{"compound": "La2AgNi3As4 (lanthanum silver nickel arsenide)", "space_group": "P-4m2", "method": "PBEsol+DMFT", "γ [mJ/(mol K²)]": 9.85}
{"compound": "PrMnSi2", "space_group": "Cmcm", "method": "r2SCAN", "E above hull [meV/atom]": 0.0, "total DOS at the Fermi energy [per eV per atom]": 0.32, "bare Sommerfeld coefficient [mJ/(mol K²)]": 2.96, "mass per unit volume [g/cm³]": 5.54, "M_tot (excl. 4f) [μB per formula unit]": 0.00}